Computed values

- Mo2AsP in Pmc21: DFT-r2SCAN formation enthalpy -0.42 eV per atom
- monoclinic Br6 Np2 Tl1 in C2/m: r2SCAN+rVV10 electron density-of-states effective mass 6.0 m_0, effective density of states in the conduction band at 300 K 3.7e+20 cm⁻³, separation between the lowest conduction band and the next one of the same spin 0.11 eV, exchange splitting between the conduction band minima of the two spin channels 0.74 eV, valence-band hole effective mass 2.8 m_0, hole density-of-states effective mass 3.8 m_0
- tetragonal Ag1 F1 Se1 Sr1 in P4/nmm, T/K = 300: DFT-r2SCAN median group velocity of heat-carrying phonons along the direction of highest thermal conductivity 1.3 km/s, median lifetime of the phonons responsible for heat conduction along the easiest heat-flow direction 1.2 ps
- glassy O71.43Ta28.57, Au in an interstitial position (Au(i)): DFT-HSE06 (remark: this method failed its lab check; a learned potential made the glass) standard deviation of the (+3/+2) charge transition level above the VBM across sites 0.19 eV, standard deviation of the (+2/+1) charge transition level above the VBM across sites 0.37 eV, standard deviation of the (+1/0) charge transition level above the VBM across sites 0.32 eV, standard deviation of the (0/-1) charge transition level above the VBM across sites 0.32 eV, standard deviation of the (+3/+1) charge transition level above the VBM across sites 0.23 eV, standard deviation of the (+1/-1) charge transition level above the VBM across sites 0.11 eV
- LiBr(100) on ZnAl2Se4(100): r2SCAN+rVV10 interface separation energy 0.17 J m-2, shortest interatomic distance across the interface 2.84 Å, interface dipole 0.29 eV
- monoclinic Co3 Ga4 in C2/m: DFT-r2SCAN cobalt 3d occupation number per atom 7.9, normalized first moment of the occupied Co 3d projected density of states about E_F -2.18 eV, gallium 4s occupation number per atom 1.1, normalized first moment of the occupied Ga 4s projected density of states about E_F -6.88 eV, gallium 4p occupation number per atom 2.2, normalized first moment of the occupied Ga 4p projected density of states about E_F -4.29 eV
- GeRuSe in Pmn21, holes: r2SCAN+SOC (remark: The undoped crystal's own electrons and holes change the coefficient by 10 μV/K or more up to 10¹⁸ per cm³ at 600 K and up to 10²⁰ at 900 K, and the second set's often at heavier doping and lower temperature too. Those values, of which some even have their sign reversed, hang on the gap, and on giving electrons and holes the same relaxation time. r2SCAN usually makes a gap too narrow. HSE06 gives these bands a gap of 1.10 eV) thermoelectric power (TEP) at 600 K with doping of 1e+18 per cubic centimetre 506 μV K⁻¹, thermoelectric power (TEP) at 600 K with doping of 1e+19 per cubic centimetre 561 μV K⁻¹, thermoelectric power (TEP) at 600 K with doping of 1e+20 per cubic centimetre 369 μV K⁻¹, thermoelectric power (TEP) at 600 K with doping of 1e+21 per cubic centimetre 190 μV K⁻¹
- monoclinic Mn1 Sb1 Te1 in P21/c: DFT-HSE06 calculated energy gap for one spin direction 0.87 eV
- orthorhombic Au1 Ga2 Sc1 in Cmcm: DFT-r2SCAN plasma frequency 4.11 eV, RMS Fermi velocity 5.36 ×10⁵ m/s, ρλ 17.6 ×10⁻¹⁶ Ω m², ω_p,min 3.82 eV, largest principal plasma frequency 4.52 eV, resistivity × MFP along the best axis 13.9 ×10⁻¹⁶ Ω m²
- Ag2SnSe2S in Cmc21, Sb on Sn's site: DD-RSH-CAM (remark: further charges may be stable) (+1/−1) defect level above the top of the valence band 0.54 eV, (+1/−1) defect level below the bottom of the conduction band 0.53 eV
- tetragonal Ir1 La1 Mg1 Si2 in I-4m2: DFT-PBEsol N(E) within ~0.2 eV of E_F 0.456 states/eV per atom, shear modulus (VRH average) 69.28 GPa, Young's modulus (Voigt–Reuss–Hill average) 174.7 GPa, elastic stiffness constant C11 180.7 GPa, elastic stiffness constant C12 89.92 GPa, elastic stiffness constant C13 85.75 GPa
- triclinic Au3 O6 Sc1 in P-1, holes: HSE06+SOC peak τ-scaled power factor σS²/τ at 300 K under the constraint abs(S) ≥ 100 μV K⁻¹ 7.5 ×10¹⁰ W/(m K² s)